NaCl-type SnSe was studied in HSE06 + spin-orbit coupling, where its undoped electrical conductivity over relaxation time at room temperature equals 0.31 ×10¹⁸ per Ω m s, its undoped electrical conductivity over relaxation time at 600 K equals 3.9 ×10¹⁸ per Ω m s and its undoped electrical conductivity over relaxation time at 900 K equals 11 ×10¹⁸ per Ω m s.

The (001) surface of BiTeS [C2/m] (ending in Bi over TeS) was studied in r2SCAN+rVV10, where its Bi surface-atom displacement along the outward normal, referenced to the slab center equals -0.16 Å.

Sc2AuIn intermetallic [P4/mmm, No. 123] was studied in SCAN (remark: doubtful), where its mean carrier speed at the Fermi energy equals 4.241 10⁵ m/s.

Within r²SCAN, the (101) surface plane of ordered CuGa0.5Al0.5S2 [I-4, No. 82] (top layer Cu, then S, Cu, S and Ga, from the bulk band edges) is found to have a CBM depth below vacuum of 3.58 eV.